Q: What does r²SCAN give for La2Ru12Si7 (P-6, No. 174)?
A: The imaginary part of the interband dielectric function at 0.5 eV is 95, the imaginary part of the interband dielectric function at 0.75 eV is 56, the imaginary part of the interband dielectric function at 1 eV is 41, the imaginary part of the interband dielectric function at 1.25 eV is 35, the imaginary part of the interband dielectric function at 1.5 eV is 25 and the imaginary part of the interband dielectric function at 2 eV is 25.

Task: estimate the r²SCAN result for LaAuZn (P-6m2, No. 187).
Answer: imaginary part of the interband dielectric function at 0.5 eV 76, imaginary part of the interband dielectric function at 0.75 eV 62, imaginary part of the interband dielectric function at 1 eV 40, imaginary part of the interband dielectric function at 1.25 eV 28, imaginary part of the interband dielectric function at 1.5 eV 20 and imaginary part of the interband dielectric function at 2 eV 11

Task: estimate the r²SCAN result for TiNbMnRu (P4mm).
Answer: imaginary part of the interband dielectric function at 3 eV 28 and imaginary part of the interband dielectric function at 5 eV 16

Task: estimate the r²SCAN result for La2Ir3ZnSn4 (P-4m2).
Answer: imaginary part of the interband dielectric function at 0.5 eV 58, imaginary part of the interband dielectric function at 0.75 eV 41, imaginary part of the interband dielectric function at 1 eV 27, imaginary part of the interband dielectric function at 1.25 eV 27, imaginary part of the interband dielectric function at 1.5 eV 17 and imaginary part of the interband dielectric function at 2 eV 14